sulphur (space group P3₂21, trigonal) by r2SCAN+rVV10 → volume of the conventional unit cell (9 atoms) 214.3 Å³, volume per atom 23.81 Å³
Bi₂Sb₂Se₃ (space group R-3m, rhombohedral) by rev-vdW-DF2 → cell volume (hexagonal axes, 21 atoms) 621.2 Å³, volume per atom 29.58 Å³
VNb₄ZrN₆ (space group R3, rhombohedral) by HSE → unit-cell volume (hexagonal axes) 372.6 Å³, number of formula units Z 3
Tl4TiO4 (space group Cm) by HSE → volume of the conventional unit cell (Z = 2) 366.3 Å³
vacancy-ordered double perovskite Cs2HfBr6 (space group Fm-3m) by DFT-LDA → unit cell volume (36 atoms) 1129 Å³
NaSnAs (space group P63mc) by r²SCAN → cell volume (6 atoms) 164.2 Å³
SrTeF₆ (space group C2/m, monoclinic) by SevenNet-0 (machine-learned potential) → unit cell volume (16 atoms) 341.2 Å³
AlBiO3 (space group R-3) by r²SCAN → cell volume (hexagonal axes, 30 atoms) 451.1 Å³, volume per atom 15.04 Å³
V3N (space group P21) by r²SCAN → unit cell volume (8 atoms) 89.76 Å³
mercurous sulphate (space group P2/c, monoclinic) by GGA-PBEsol → unit-cell volume 237.4 Å³, number of formula units Z 2, volume per atom 16.96 Å³
La2OCl4 (space group P21/m) by r2SCAN+rVV10 → cell volume V (Z = 2) 321.3 Å³
PtS (space group P42/mmc) by GFN1-xTB (tight binding) (remark: doubtful: it relaxed to a cell whose proportions differ from the given one's by over 8%) → unit cell volume (4 atoms) 74.54 Å³, volume per atom 18.63 Å³
Rb2CoS3 (space group C2/m) by r²SCAN → unit cell volume 708.5 Å³, number of formula units Z 4, volume per atom 29.52 Å³
Ni₆CoFe₂Mn (space group P2₁/m, monoclinic) by PET-OMat-S (machine-learned potential) → unit cell volume 224.2 Å³, number of atoms in the cell 20
ordered SrTi₀.₅Hf₀.₅O₃ (space group P4/mmm, tetragonal) by revPBE → volume of the unit cell (10 atoms) 134.6 Å³
AuSrAs (space group P-6m2, hexagonal) by HSE → volume of the unit cell 75.26 Å³, number of formula units Z 1
Ca2Li2SeTeF2 (space group P4mm) by vdW-DF3-opt2 → volume of the conventional unit cell 145.3 Å³, number of atoms in the cell 8, volume per atom 18.16 Å³
SnCdLu₆O₁₂ (space group P1, triclinic) by HSE → volume of the conventional unit cell (Z = 1) 277.8 Å³, volume per atom 13.89 Å³
CuYAs₂ (space group P4/nmm, tetragonal) by PET-OMat-S (machine-learned potential) → cell volume (8 atoms) 151.1 Å³, volume per atom 18.89 Å³
Ir₇Mn (space group Fm-3m, cubic) by GGA-PBEsol (remark: not the ground state) → cell volume V 440.4 Å³, number of atoms in the cell 32
In₂PN (space group P-4m2, tetragonal) by SevenNet-l3i5 (machine-learned potential) → unit cell volume (Z = 1) 81.46 Å³
Zn3V2O8 (space group P21/c) by r²SCAN → cell volume V 347.1 Å³, number of atoms in the cell 26
zinc-blende Si₀.₅Ge₀.₅ by DFT-LDA → volume of the unit cell (8 atoms) 164.7 Å³
GaZnNi₂ (space group Fm-3m, cubic) by r²SCAN → volume of the conventional unit cell 187.7 Å³, number of atoms in the cell 16